| formula | symmetry | case | theory | r2SCAN+G0W0 band gap with SOC [eV] | splitting between majority- and minority-spin CBMs in r²SCAN-based G0W0 with spin-orbit interaction [eV] | position of the lowest empty d state relative to the CBM from r²SCAN-based G₀W₀ with spin-orbit coupling [eV] |
|---|---|---|---|---|---|---|
| Ga2V2S5 | P-3m1 | start: r²SCAN | spin-polarised G0W0@r²SCAN (with r²SCAN+U's spin-orbit coupling added) | 0.80 | 0.00 | 1.31 |
| Mn3NbO8 | P1, no. 1 | start: r²SCAN | spin-polarised G0W0@r²SCAN (with PBEsol+U's spin-orbit coupling added) | 1.20 | 0.23 | 0.00 |
| MoBO4 | I41/amd, no. 141 | start: r²SCAN | spin-polarised G0W0@r²SCAN (with r²SCAN+U's spin-orbit coupling added) | 1.45 | 0.00 | 0.00 |